Compound	Space group	System	Method	Remark	Result
Rb4Pu3O10	#14	-	r²SCAN+U	-	total spin moment M_spin with spin–orbit coupling (SOC) 7.55 μB per formula unit
Sc4TeS2	#166	-	r²SCAN+rVV10	-	width of the energy window where the principal components of Re ε differ in sign 0.00 eV; C* 3; CIELAB L* 73; CIELAB red–green component 0.00; yellowness (b*) 3; minimum plasma energy over polarizations 1.32 eV
Ti3CrN4	#166	(11-20) surface, 7.4 Å film	HSE	-	calculated band gap 0.00 eV
Cs2SeN2	#166	-	AM05	-	enthalpy of formation -0.81 eV atom⁻¹
rubidium metaphosphate (RbPO3)	#14	-	r²SCAN	-	enthalpy of formation -2.44 eV atom⁻¹
Nb2Al3Pt3	#47	1 + 1 superlattice	RPA@r²SCAN	-	enthalpy of formation -0.62 eV atom⁻¹
CaBr2·6H2O	P321	H vacancy, site 6g at 0.1 0.42 0.1, in the growth that favours it most	r²SCAN+rVV10 with HSE06 band edges	-	formation energy with the Fermi level at midgap 0.49 eV
Tl3PuCl6	#14	-	r²SCAN+rVV10	-	net magnetization 0.50 μ_B/atom
Ca2AuAl	#38	-	r²SCAN	-	average Bader volume of Ca 16.2 Å^3; average Bader volume of Au 44.0 Å^3; average Bader volume of Al 30.8 Å^3
BaAu2GeSeS3	P1	-	r²SCAN	signs depend on the cell's orientation	SHG tensor component d13 19.2 pm/V; SHG tensor component d12 -14.2 pm/V; SHG tensor component d16 -6.29 pm/V; SHG tensor component d32 5.83 pm/V; SHG tensor component d22 5.64 pm/V; SHG tensor component d11 4.72 pm/V
Nd4B4O11F2	C2/c	-	r²SCAN	4f levels left out	energy above hull (E_hull) 0.0 meV atom⁻¹; density 6.07 g/cm³
In2Ga2Ge	#127	-	r²SCAN	-	intraband plasma frequency 6.76 eV; rms Fermi velocity ⟨v_F²⟩^(1/2) 10.1 ×10⁵ m/s; resistivity–mean free path product (ρλ) 11.9 ×10⁻¹⁶ Ω m²; lowest free-carrier plasma energy 6.18 eV; maximum plasma frequency 7.03 eV; resistivity scaling figure of merit ρλ for the best axis 11.1 ×10⁻¹⁶ Ω m²